Calculated properties

Formula; Space group; Method; Result
magnesium zirconium trioxide; Pnma; r²SCAN; "occupation n_4d per Zr atom 1.8; zirconium 4d band centre (filled states only, valence band top at zero) -3.11 eV; occupation n_2p per O atom 5.1; oxygen 2p band centre (filled states only, valence band top at zero) -1.99 eV"
HgNpGe2O8; C2/m; HSE06; calculated direct band gap 2.99 eV
Ti4IrZn3; P4/mmm; r²SCAN; "density of states at the Fermi energy including spin-orbit interaction 0.58 per eV per atom; cohesive energy with SOC 4.08 eV atom⁻¹"
In3Mg2Rh; Pmma; r²SCAN; "stiffness coefficient c11 111 GPa; stiffness coefficient c12 42.5 GPa; stiffness coefficient c13 41.4 GPa; stiffness coefficient c22 59.9 GPa; stiffness coefficient c23 68.6 GPa; stiffness coefficient c33 116 GPa"